Sr₃Au₈ (Immm, orthorhombic); MS2; volume of the conventional unit cell (22 atoms): 521.4 Å³
FeAsO₄ (P3₁21, trigonal); DFT-HSE06; cell volume V: 280.3 Å³; number of atoms in the cell: 18
AuSnBi (F4̄3m, cubic); DFT (LDA); unit-cell volume: 310.3 Å³; number of atoms in the cell: 12; volume per atom: 25.85 Å³
V3NiN (Pm-3m); BEEF-vdW; cell volume V: 58.55 Å³; number of formula units Z: 1
MgHfN₂ (I4₁/amd, tetragonal); DFT-HSE06; volume of the unit cell (16 atoms): 176.4 Å³
A15 V₃Pb (Pm3̄n, cubic); MS2; conventional cell volume (8 atoms): 122.6 Å³
Sc₅GeSeS₄ (C2/m, monoclinic); DFT-PBEsol; volume of the conventional unit cell (Z = 2): 428.8 Å³
InGaSeTe (P1, triclinic); SCAN+rVV10; unit cell volume: 117.2 Å³; number of formula units Z: 1; volume per atom: 29.29 Å³
Sm₃TmO₆ (R3̄, rhombohedral); DFT-HSE06; volume of the unit cell (hexagonal axes): 941.4 Å³; number of atoms in the cell: 60
fcc Pt; DFT-PBEsol; volume of the conventional unit cell (4 atoms): 60.28 Å³
Pt₄Au₅ (I4/mmm, tetragonal); DFT-r2SCAN; volume of the unit cell: 296.3 Å³; number of formula units Z: 2; volume per atom: 16.46 Å³
Y₂Cd₃In₃ (Pmmm, orthorhombic); DFT-PBEsol; unit-cell volume: 184.2 Å³; number of atoms in the cell: 8; volume per atom: 23.03 Å³
Y₂CuLiC (P4/mmm, tetragonal); BEEF-vdW; unit cell volume (5 atoms): 96.75 Å³
ZrOs2Sn (Fm-3m); PET-OMat-S (machine-learned potential); unit cell volume: 276.0 Å³; number of formula units Z: 4
YRhInAl₄ (P4/mmm, tetragonal); DFT-r2SCAN; unit cell volume: 131.8 Å³; number of formula units Z: 1
PrCrO₃ (R3̄c, rhombohedral); DFT-PBEsol; unit cell volume (hexagonal axes, 30 atoms): 335.5 Å³
TiCuAl₂ (P4/mmm, tetragonal); OFR2; cell volume: 57.16 Å³; number of formula units Z: 1; volume per atom: 14.29 Å³
TiVGeSi₃ (C222, orthorhombic); DFT-PBEsol; unit cell volume: 324.3 Å³; number of atoms in the cell: 24; volume per atom: 13.51 Å³
alpha-SnSe (Pnma, orthorhombic); vdW-DF3-opt2; unit-cell volume: 216.2 Å³; number of formula units Z: 4
Zr₄C₃N (R3̄m, rhombohedral); SevenNet-l3i5 (machine-learned potential); unit cell volume (hexagonal axes): 311.7 Å³; number of atoms in the cell: 24
HfWO₂ (P6̄, hexagonal); PET-OMat-S (machine-learned potential); cell volume V (Z = 3): 152.1 Å³
hexagonal close-packed Al; DFT-HSE06; volume of the conventional unit cell (2 atoms): 32.80 Å³
AlN (F-43m); optB88-vdW; cell volume V: 86.14 Å³; number of atoms in the cell: 8
CaNi₄B (P6/mmm, hexagonal); DFT-r2SCAN; unit-cell volume: 146.4 Å³; number of atoms in the cell: 12